## NiIn₃ [Cmcm, No. 63]
r2SCAN meta-GGA results
width of the hyperbolic region: 0.00 eV
interband ε2 averaged over 800–2500 nm: 56

## Y8Si3PTe4 [R-3m]
r2SCAN+rVV10 results
width of the hyperbolic region: 0.00 eV
interband ε2 averaged over 800–2500 nm: 5.8

## Mg₅Au₄Ga₄ [I4/m, No. 87]
r2SCAN meta-GGA results
width of the hyperbolic region: 0.00 eV
interband ε2 averaged over 800–2500 nm: 69

## Ca₂ScPd₄Sn₃ [P4̄m2, No. 115]
r2SCAN meta-GGA results
width of the hyperbolic region: 0.00 eV
interband ε2 averaged over 800–2500 nm: 39

## ScZr₂Mn [I4/mmm, No. 139]
r2SCAN meta-GGA results
width of the hyperbolic region: 0.00 eV
interband ε2 averaged over 800–2500 nm: 41

## La2Pt4Ge3Bi [P-4m2]
r2SCAN meta-GGA results
width of the hyperbolic region: 0.00 eV
interband ε2 averaged over 800–2500 nm: 31

## LaScCu₂Ga₂ [P3̄m1, No. 164]
r2SCAN meta-GGA results
width of the hyperbolic region: 0.00 eV
interband ε2 averaged over 800–2500 nm: 30

## La2Zn2Si3 [Cmcm]
r2SCAN meta-GGA results
width of the hyperbolic region: 0.00 eV
interband ε2 averaged over 800–2500 nm: 48